Calculated properties

At the DFT (r2SCAN) level, TiNb2Sb [Ama2] shows a bulk modulus B<sub>0</sub> of 161 GPa.
According to DFT (r2SCAN), Fe<sub>3</sub>Ni<sub>2</sub>Pt<sub>4</sub> [No. 12] has a bulk modulus B<sub>0</sub> of 217 GPa.
According to DFT (r2SCAN), ZrVCu<sub>2</sub>Si<sub>4</sub> [No. 99] has a bulk modulus B<sub>0</sub> of 151 GPa.
According to DFT (PBEsol), CoZn2Al6 [P-62m] has a bulk modulus B<sub>0</sub> of 91 GPa.
At the DFT (r2SCAN) level, SrInAl [No. 12] shows a bulk modulus B<sub>0</sub> of 44 GPa.
At the DFT (r2SCAN) level, SrLaAgHgO<sub>4</sub> [No. 10] shows a bulk modulus B<sub>0</sub> of 80 GPa.
At the r2SCAN+rVV10 level, BSeF [R3m] shows a bulk modulus B<sub>0</sub> of 36 GPa.
According to r2SCAN+rVV10, La<sub>5</sub>As<sub>4</sub>Te [No. 71] has a bulk modulus B<sub>0</sub> of 70 GPa.
At the DFT (r2SCAN) level, SrCaAl<sub>2</sub>Si<sub>2</sub> [No. 164] shows a bulk modulus B<sub>0</sub> of 58 GPa.
At the DFT (r2SCAN) level, HfCu2Zn3 [P63/mmc] shows a bulk modulus B<sub>0</sub> of 126 GPa.
According to DFT (r2SCAN), Ca2PCl [R-3m] has a bulk modulus B<sub>0</sub> of 39 GPa.
According to r2SCAN+rVV10, Ba<sub>2</sub>SrZn<sub>2</sub>Ge<sub>2</sub> [No. 166] has a bulk modulus B<sub>0</sub> of 31 GPa.